Simulation summary

crystal, space group, case, theory, remark, result, experiment
rhombohedral Zn4STe3, "R3m, rhombohedral", -, DFT (r2SCAN), -, density 5.351 g/cm³; mean distance to the nearest neighbour 2.526 Å; lattice constant a 4.206 Å; lattice constant c 41.09 Å; mean distance from the Zn site to its 4 nearest neighbours 2.576 Å, -
rock-salt ScAs, -, -, DFT (r2SCAN), -, density 4.84 g/cm³; energy above competing phases -409 meV/atom; states at Fermi level 0.11 per eV per atom, -
silicon yttrium oxide glass (Si0.63Y0.37O1.815), -, -, r²SCAN+rVV10, a learned potential made the glass, density 3.448 g/cm³; Young's modulus 77.860 GPa; mean coordination of the cations 4.907; mean bond length 1.962 Å; formation energy -3.289 eV/atom, -
tetragonal ScRuSn2, "P4/nmm, tetragonal", -, DFT (r2SCAN), -, density 7.61 g/cm³; energy above competing phases 76 meV/atom; cohesive energy 4.63 eV/atom; states at Fermi level 0.48 per eV per atom, -
orthorhombic NiPd6Zn5, "Cmmm, orthorhombic", -, DFT (r2SCAN), -, density 10.3 g/cm³, -
orthorhombic SnGe2TeSe2, "Cmc2_1, orthorhombic", -, r²SCAN+rVV10, -, density 5.52 g/cm³, -
cubic Zr4BN3, "Pm-3m, cubic", -, DFT (r2SCAN), -, density 6.87 g/cm³; energy above competing phases 21 meV/atom; cohesive energy 7.08 eV/atom; states at Fermi level 0.30 per eV per atom, -
orthorhombic KFeBr3, "Pnma, orthorhombic", -, r²SCAN+U+rVV10, -, density 4.08 g/cm³; energy above competing phases -22 meV/atom, -
tetragonal CePt2Sn2, "P4/nmm, tetragonal", -, DFT (r2SCAN), -, density 11.3 g/cm³, -
eta-carbide W3Mn3C, -, -, DFT (r2SCAN), -, density 13.54 g/cm³; energy above competing phases 68 meV/atom; cohesive energy 5.87 eV/atom; states at Fermi level 0.41 per eV per atom, -
fcc Ga, -, -, DFT (r2SCAN), -, density 6.43 g/cm³; cohesive energy 2.69 eV/atom; states at Fermi level 0.379 per eV per atom, "Ga (Cmce): cohesive energy = 272 kJ/mol; Ga (orthorhombic, Cmce): density = 5.9 g/cm³ (293 K)"
SbNO, I212121, -, hybrid DFT (HSE06), -, density 4.088 g/cm³; mean distance to the nearest neighbour 1.919 Å; lattice constant a 5.353 Å; lattice constant b 5.830 Å; lattice constant c 7.900 Å; mean distance from the Sb site to its 4 nearest neighbours 1.920 Å, -
tetragonal V3O6(AsO4), "P-4, tetragonal", -, r²SCAN+U, -, density 3.75 g/cm³; energy above competing phases 5 meV/atom, -
"S-As glass (16 at.% As, balance S)", -, -, r²SCAN+rVV10, a learned potential made the glass, density 2.366 g/cm³; Young's modulus 9.439 GPa; mean coordination 2.160; mean bond length 2.155 Å; formation energy 0.026 eV/atom, -
hexagonal AlSi2C2N, "P6_3mc, hexagonal", -, DFT (r2SCAN), -, density 3.24 g/cm³; energy above competing phases 35 meV/atom; cohesive energy 6.20 eV/atom, -
monoclinic TiV3O9, "P2_1/c, monoclinic", -, r²SCAN+U, -, density 3.40 g/cm³; energy above competing phases 47 meV/atom, -
monoclinic Sr2MgNbO6, "C2/m, monoclinic", -, DFT (r2SCAN), -, density 5.043 g/cm³; mean distance to the nearest neighbour 2.115 Å; lattice constant a 9.794 Å; lattice constant b 5.650 Å; lattice constant c 5.666 Å; β of the conventional cell 125.3 °, -
trigonal InGaSSe2, "P3m1, trigonal", -, r²SCAN+rVV10, -, density 5.419 g/cm³; mean distance to the nearest neighbour 2.589 Å; lattice constant a 3.773 Å; lattice constant c 9.310 Å; mean distance from the Ga site to its 6 nearest neighbours 2.618 Å, -
zinc tin aluminum gallium oxide glass (Zn0.4Sn0.31Al0.19Ga0.1O1.455), -, -, r²SCAN+rVV10, a learned potential made the glass, density 5.533 g/cm³; Young's modulus 124.305 GPa; mean coordination of the cations 4.895; mean bond length 1.981 Å; formation energy -2.007 eV/atom, -
zinc indium gallium tin oxide glass (Zn0.57In0.18Ga0.17Sn0.08O1.255), -, -, r²SCAN+rVV10, a learned potential made the glass, density 5.925 g/cm³; Young's modulus 100.278 GPa; mean coordination of the cations 4.674; mean bond length 2.019 Å; formation energy -1.696 eV/atom, -
La4SeS2, R-3m, -, DFT (r2SCAN), -, density 5.63 g/cm³; energy above competing phases 48 meV/atom; cohesive energy 5.44 eV/atom; states at Fermi level 0.59 per eV per atom, -
orthorhombic ZrO2, "Pbcn, orthorhombic", nonmagnetic calculation, r²SCAN+U, -, density 5.48 g/cm³, "ZrO2 (monoclinic, P21/c): density = 5.65 g/cm³"
rhombohedral Li2ZnSeS, "R3m, rhombohedral", -, DFT (r2SCAN), -, density 3.33 g/cm³; cohesive energy 3.25 eV/atom, -
hexagonal YNb3O6, "P6_322, hexagonal", -, DFT (r2SCAN), -, density 6.03 g/cm³; energy above competing phases -26 meV/atom; cohesive energy 7.02 eV/atom, -